Computed values

* LaCl₂F (C2/c): r²SCAN unit cell volume 385.3 Å³, number of atoms in the cell 16
* Nb₆Mo₅Co (Immm): PET-OMat-S (machine-learned potential) unit cell volume (24 atoms) 397.6 Å³
* C₁₀H₁₇IO₅ (P2₁): r2SCAN+rVV10 unit cell volume 606.5 Å³, number of atoms in the cell 66
* Y₃Co₂Ni (P4/mmm): PET-OMat-S (machine-learned potential) unit cell volume 113.6 Å³, number of formula units Z 1
* CuAl (Pm-3m): r²SCAN unit cell volume (Z = 1) 25.84 Å³
* Ba₆Pb₁₀Zr₅O₁₆S₁₀ (I4/mmm): r²SCAN unit cell volume 1900 Å³, number of formula units Z 2, volume per atom 20.21 Å³
* RbPbMoF₆ (Imma): r2SCAN+U unit cell volume 660.6 Å³, number of formula units Z 4
* K2Na2HgSb2 (P42/mbc): r²SCAN unit cell volume 1053 Å³, number of atoms in the cell 28
* ZrTi2N3 (I4/mmm): SevenNet-0 (machine-learned potential) unit cell volume (12 atoms) 127.9 Å³
* MgCdZn₂Te₄ (P3m1): r²SCAN unit cell volume (8 atoms) 252.2 Å³, volume per atom 31.52 Å³
* Os2O5 (C2/m): r²SCAN unit cell volume 180.0 Å³, number of formula units Z 2, volume per atom 12.85 Å³
* MnCrF₆ (C2/c): r2SCAN+U unit cell volume (32 atoms) 538.9 Å³
* Na₆CdBr₈ (Fm-3m): GGA-PBEsol unit cell volume 1654 Å³, number of formula units Z 4
* GaBi (Pm-3m): MACE-MPA-0 (machine-learned potential) unit cell volume (2 atoms) 51.12 Å³
* L12 TiPd₃ (Pm-3m): revTPSS unit cell volume 58.06 Å³, number of formula units Z 1
* C11b Ti₂Pd: PET-OMat-S (machine-learned potential) unit cell volume 96.93 Å³, number of formula units Z 2, volume per atom 16.15 Å³
* TiSi4C5 (I-4): PET-OMAD-S (machine-learned potential) unit cell volume (Z = 2) 218.2 Å³, volume per atom 10.91 Å³
* CrIrS (Cmcm): r2SCAN+D3(BJ) unit cell volume 194.2 Å³, number of formula units Z 4, volume per atom 16.18 Å³
* BaGe3O4 (P-62c): r²SCAN unit cell volume (16 atoms) 271.8 Å³
* Cu₂Al (Fm-3m): MS2 unit cell volume 177.3 Å³, number of formula units Z 4
* C₄H₅N₃O₂ (P1): PET-MAD-S 1.6+D3(BJ) (machine-learned potential) unit cell volume 132.1 Å³, number of atoms in the cell 14
* BaSrF₂Cl₂ (Imma): GGA-PBE unit cell volume 534.8 Å³, number of formula units Z 4
* Ag₃BiSe₄ (I-42m): LDA unit cell volume (Z = 2) 421.8 Å³
* Al4PAs3 (R3m): GGA-PBEsol unit cell volume (hexagonal axes) 534.8 Å³, number of formula units Z 3